LaCu2InGe in P4/nmm was studied in r2SCAN meta-GGA, where its average Bader charge of La equals 1.54 e, its average Bader charge of Cu equals -0.38 e, its average Bader charge of In equals -0.10 e and its average Bader charge of Ge equals -0.68 e.

Within r2SCAN+rVV10, LiYIn2Cl6 in P21/c, #14 is found to have an average Bader charge of Li of 0.92 e, an average Bader charge of Y of 2.17 e, an average Bader charge of In of 0.82 e and an average Bader charge of Cl of -0.79 e.

Within r2SCAN meta-GGA, ZrTi2Zn in P4/mmm, #123 is found to have an average Bader charge of Zr of 0.53 e, an average Bader charge of Ti of 0.50 e and an average Bader charge of Zn of -1.53 e.

Eu(NH3)2Br2 in C2/m was studied in r2SCAN+rVV10, where its average Bader charge of Eu equals 1.57 e, its average Bader charge of N equals -1.21 e, its average Bader charge of H equals 0.40 e and its average Bader charge of Br equals -0.77 e.

Sr5Ca4 in I4/mmm was studied in r2SCAN meta-GGA, where its average Bader charge of Sr equals 0.57 e and its average Bader charge of Ca equals -0.68 e.

Y3CoIn in P-1, #2 was studied in r2SCAN meta-GGA, where its average Bader charge of Y equals 1.33 e, its average Bader charge of Co equals -2.17 e and its average Bader charge of In equals -1.81 e.

Within r2SCAN+U, Mg3V5O4(BO3)4 in P1, #1 is found to have an average Bader charge of Mg of 1.77 e, an average Bader charge of V of 1.88 e, an average Bader charge of B of 2.42 e and an average Bader charge of O of -1.52 e.

C24H26N4 in P-1, #2 was studied in r2SCAN+rVV10, where its average Bader charge of N equals -1.30 e.

Within r2SCAN meta-GGA, K3LiP2O7 in C2221 is found to have an average Bader charge of K of 0.87 e, an average Bader charge of Li of 0.90 e, an average Bader charge of P of 3.85 e and an average Bader charge of O of -1.60 e.

Within r2SCAN+U, Na5V3Cl12 in P-62m, #189 is found to have an average Bader charge of Na of 0.90 e, an average Bader charge of V of 1.58 e and an average Bader charge of Cl of -0.77 e.

Within r2SCAN meta-GGA, NiRhAs in P4/nmm, #129 is found to have an average Bader charge of Ni of 0.11 e, an average Bader charge of Rh of -0.05 e and an average Bader charge of As of -0.06 e.

HoZnAsO in P4/nmm, #129 was studied in r2SCAN meta-GGA, where its average Bader charge of Ho equals 2.10 e, its average Bader charge of Zn equals 0.51 e, its average Bader charge of As equals -1.21 e and its average Bader charge of O equals -1.40 e.

La3Al4Ge2 in C2/m was studied in r2SCAN meta-GGA, where its average Bader charge of La equals 1.35 e and its average Bader charge of Ge equals -2.25 e.

Within r2SCAN meta-GGA, Sr2MgAu4Ge3 in P-4m2 is found to have an average Bader charge of Sr of 1.43 e, an average Bader charge of Mg of 1.54 e, an average Bader charge of Au of -1.09 e and an average Bader charge of Ge of -0.02 e.

CaTi2F10 in C2 was studied in r2SCAN meta-GGA, where its average Bader charge of Ca equals 1.73 e, its average Bader charge of Ti equals 2.55 e and its average Bader charge of F equals -0.68 e.

Mg2Au5Ge in Cmmm, #65 was studied in r2SCAN meta-GGA, where its average Bader charge of Mg equals 1.65 e, its average Bader charge of Au equals -0.68 e and its average Bader charge of Ge equals 0.11 e.

Within r2SCAN meta-GGA, MoPd3 in R-3m, #166 is found to have an average Bader charge of Mo of 0.58 e and an average Bader charge of Pd of -0.19 e.

MgFe11O18 in P1 was studied in r2SCAN+U, where its average Bader charge of Mg equals 1.76 e, its average Bader charge of Fe equals 1.91 e and its average Bader charge of O equals -1.27 e.

SnSb4Te7 in P21/m, #11 was studied in r2SCAN+rVV10, where its average Bader charge of Sn equals 0.66 e, its average Bader charge of Sb equals 0.60 e and its average Bader charge of Te equals -0.44 e.

Within r2SCAN+rVV10, Ba2OS in Pmn21 is found to have an average Bader charge of Ba of 1.45 e, an average Bader charge of O of -1.47 e and an average Bader charge of S of -1.44 e.

Ni5PtSe8 in F-43m, #216 was studied in r2SCAN meta-GGA, where its average Bader charge of Ni equals 0.48 e, its average Bader charge of Pt equals -0.07 e and its average Bader charge of Se equals -0.29 e.

Within r2SCAN+rVV10, Cr2Te2ICl in Pmm2 is found to have an average Bader charge of Cr of 1.14 e, an average Bader charge of Te of -0.58 e, an average Bader charge of I of -0.44 e and an average Bader charge of Cl of -0.67 e.

ZrIrIn2 in Cmcm, #63 was studied in r2SCAN meta-GGA, where its average Bader charge of Zr equals 1.55 e, its average Bader charge of Ir equals -1.71 e and its average Bader charge of In equals 0.08 e.

CaCoPN in P4/nmm, #129 was studied in r2SCAN meta-GGA, where its average Bader charge of Ca equals 1.49 e, its average Bader charge of Co equals 0.04 e, its average Bader charge of P equals 0.51 e and its average Bader charge of N equals -2.04 e.

Within r2SCAN meta-GGA, Ca5SiO4(PO4)2 in P212121 is found to have an average Bader charge of Ca of 1.64 e, an average Bader charge of Si of 3.30 e, an average Bader charge of P of 3.86 e and an average Bader charge of O of -1.60 e.

Mg4Pd7Si6 in Im-3m, #229 was studied in r2SCAN meta-GGA, where its average Bader charge of Mg equals 1.64 e, its average Bader charge of Pd equals -1.03 e and its average Bader charge of Si equals 0.10 e.

Within r2SCAN meta-GGA, ScRuH3 in Cmc21, #36 is found to have an average Bader charge of Sc of 1.75 e, an average Bader charge of Ru of -0.34 e and an average Bader charge of H of -0.47 e.

Within r2SCAN meta-GGA, CaPd2Zn3 in P6/mmm, #191 is found to have an average Bader charge of Ca of 1.42 e, an average Bader charge of Pd of -0.79 e and an average Bader charge of Zn of 0.06 e.

C9H6EuN3O7 in P-1, #2 was studied in r2SCAN+rVV10, where its average Bader charge of Eu equals 2.17 e, its average Bader charge of C equals 0.82 e, its average Bader charge of O equals -1.26 e, its average Bader charge of N equals -0.98 e and its average Bader charge of H equals 0.36 e.

Within r2SCAN meta-GGA, MgZn4Al in F-43m, #216 is found to have an average Bader charge of Mg of 1.58 e, an average Bader charge of Zn of -0.45 e and an average Bader charge of Al of 0.23 e.

Within r2SCAN meta-GGA, LaMgSn2 in P4/mmm, #123 is found to have an average Bader charge of La of 1.21 e, an average Bader charge of Mg of 1.25 e and an average Bader charge of Sn of -1.23 e.

Er3B5O12 in Pmna, #53 was studied in r2SCAN meta-GGA, where its average Bader charge of Er equals 2.25 e, its average Bader charge of B equals 2.43 e and its average Bader charge of O equals -1.57 e.